DFT results

1. Ca8PtSn2 in C2/m, #12: r2SCAN meta-GGA states at the Fermi level per eV per atom of its element (Ca 3d) 0.25, states at the Fermi level per eV per atom of its element (Pt 5d) 0.080, states at the Fermi level per eV per atom of its element (Sn 5s) 0.005, states at the Fermi level per eV per atom of its element (Sn 5p) 0.086
2. LaAg5Ga2 in Immm, #71: r2SCAN meta-GGA interband ε2 (3 eV) 5.9, interband ε2 (5 eV) 6.6
3. Ga3NAs2 in Pmm2: DFT (PBEsol) lowest optical phonon at the zone centre (negative if imaginary) 59.28 cm⁻¹
4. Sr2ZrTe4 in Pbam, #55: r2SCAN+rVV10 calculated least direct gap 0.50 eV, calculated band gap with spin-orbit coupling 0.34 eV
5. SrCaBi in P4/nmm: r2SCAN+rVV10 electrons outside the atoms per formula unit 0.26
6. ordered Na0.5Li0.5AsS2(010) slab in P1, #1: r2SCAN meta-GGA surface energy 0.19 J/m²
7. Ba2SrCaS4 in P2/m: r2SCAN+rVV10 elastic constant (C44) 40.4 GPa, elastic constant (C55) 40.6 GPa, elastic constant (C66) 30.3 GPa, elastic constant (C15) -11.7 GPa, elastic constant (C25) 11.7 GPa, elastic constant (C35) 0.0 GPa
8. CuPbAsO4 in P-1, #2: DFT (PBEsol) lowest optical phonon at the zone centre (negative if imaginary) 49.49 cm⁻¹, mean electronic relative permittivity 4.818, long-wavelength refractive index (mean over directions) 2.195
9. TlYbInTe3 in Cmcm, #63: r2SCAN+rVV10 electrons per atom (filled shells, Tl 6s) 1.9, band centre from the Fermi level (filled shells, Tl 6s) -5.99 eV, electrons per atom (filled shells, Tl 6p) 1.0, electrons per atom (filled shells, Yb 5d) 1.6, electrons per atom (filled shells, Yb 4f) 13.8, band centre from the Fermi level (filled shells, Yb 4f) -0.24 eV
10. Y3Rh9In3Si2 in P-62m, #189: r2SCAN meta-GGA bulk modulus 158 GPa
11. Gd3Os in Pnma, #62, osmium-189 Mössbauer spectra: r2SCAN meta-GGA isomer shift against a source of ¹⁸⁹Ir (Os) -2.30 mm/s
12. monoclinic NiP2(100) slab in C2/c, #15, top layer P, then Ni, from the bulk band edges: HSE06 hybrid DFT surface ionization energy 5.69 eV
13. scheelite-type PbWO4 in I4_1/a, #88, uniaxial strain ∥ [001]: +1%, transverse dimensions constant: DFT-LDA calculated band gap 3.31 eV; vs measured: unstrained PbWO4 (scheelite, I41/a): band gap 3.9 eV
14. zinc zirconium indium oxide glass (Zn0.7Zr0.22In0.08O1.26): r2SCAN+rVV10 (remark: a learned potential made the glass) mean Born charge (In) 3.25 e, mean Born charge (O) -2.26 e, mean Born charge (Zn) 2.12 e, mean Born charge (Zr) 4.99 e
15. Tb3CuSiS7 in P6_3, #173, at T = 600 K: r2SCAN meta-GGA lattice thermal conductivity 1.2 W/(m K), isotopically pure lattice thermal conductivity 1.2 W/(m K), lattice thermal conductivity in 100 nm grains 0.96 W/(m K), lattice thermal diffusivity 0.59 mm²/s, isochoric heat capacity 1.99 MJ/(m³ K), heat capacity weighted anharmonic linewidth percent of frequency 3.7
16. LaYRhGe in Amm2, #38: r2SCAN meta-GGA mean Bader charge (La) 1.23 e, mean Bader charge (Y) 1.60 e, mean Bader charge (Rh) -1.45 e, mean Bader charge (Ge) -1.39 e
17. Mo(110) (Im-3m)/AlAs(110) (F-43m): r2SCAN+rVV10 shortest distance across 2.52 Å, interface dipole 0.0902 eV
18. Se-Te-Sb glass (40 at.% Te and 18 at.% Sb, balance Se): r2SCAN+rVV10 (remark: a learned potential made the glass) density 5.384 g/cm³, Young's modulus 19.003 GPa, mean bond length 2.698 Å, formation energy -0.016 eV/atom
19. BaZrSe3 in C222_1, #20: r2SCAN+rVV10 states at the Fermi level 0.023 per eV per atom
20. In2Ga4NP4As in P1, #1, +1% (100) biaxial strain: r2SCAN meta-GGA lowest optical phonon at the zone centre (negative if imaginary) 69.45 cm⁻¹
21. SnSe2 in P4_2/nmc, #137: r2SCAN+rVV10 shear modulus 13 GPa, Young's modulus 34 GPa
22. Sr2Pt(OH)8 in P21/c: r2SCAN meta-GGA elastic constant (C46) 2.5 GPa
23. BaIr4Ge6 in I-42m, #121: r2SCAN meta-GGA calculated band gap 0.00 eV
24. Ag4Hg2Ge2TeS3Se4 in P1: PET-OMat-S+D3(BJ) (machine-learned potential) bulk modulus 45 GPa